[GGA-PBEsol] CoFe₂Mn (112̄0) surface (space group P3m1, No. 156), 4.9 Å thick film (remark: doubtful: the cells may differ in a second way, such as a distortion that only some of them made, so their differences needn't come from the stated change): WF = 4.6 eV
[r2SCAN+rVV10] Si, sheet, two layers, parallel, Si over a hollow: WF = 5.1 eV
[r²SCAN] Hf₁₀ScN₁₂ (21̄1̄1) surface (space group P3̄1m, No. 162): WF = 3.4 eV
[DFT-LDA] Ti₄CN₃ (112̄0) surface (space group R3̄m, No. 166), 7.5 Å thick film: WF = 3.7 eV
[GGA-PBEsol] ordered W₀.₇₅Mo₀.₂₅ (010) surface (space group Immm, No. 71), 4.5 Å thick film: WF = 4.6 eV
[HSE] Y₆I₅Cl, 2D sheet (remark: doubtful: this k-mesh is coarse for a metal): WF = 4.4 eV
[r²SCAN] α-molybdenum disilicide (101) surface: WF = 5.1 eV; vs measured: MoSi2 (I4/mmm): work function 4.73 eV
[GGA-PBEsol] monteponite (cadmium(II) oxide), (001) facet, 4.7 Å thick film (remark: doubtful): WF = 5.0 eV